Simulation summary

Compound	Symmetry	Case	Theory	Remark	Result
hexagonal lanthanum sesquioxide	P-3m1	at 300 K	r2SCAN	-	ω at 50% κph accumulation 64 cm-1; ω at 90% κph accumulation 248 cm-1
HoI2Br	C2/m	-	HSE06	4f levels left out	calculated minimum direct band gap 3.76 eV; calculated fundamental gap including spin–orbit effects 3.56 eV; calculated minimum direct band gap with spin-orbit coupling 3.62 eV
barium manganese fluoride BaMnF6	R-3m	-	r2SCAN+U and HSE06	has imaginary modes	optical dielectric constant 2.56; optical refractive index 1.60; birefringence δ 0.049; optical reflectivity at photon energies below Eg 0.053; electronic polarisability 9.00 Å³ per formula unit; largest ωLO among the polar modes 697 cm-1
Mg-Ni-Ga-Al compound Mg4Ni2GaAl	P-6m2	-	r2SCAN	-	principal component of the electric field gradient at the gallium site 12.4 ×10²¹ V/m²; asymmetry parameter of the electric field gradient at Ga 0.00; Ga NQCC (absolute value) 51.3 MHz; highest NQR transition frequency for Ga 25.6 MHz; principal component of the electric field gradient at the aluminum site 4.41 ×10²¹ V/m²; asymmetry parameter of the electric field gradient at Al 0.00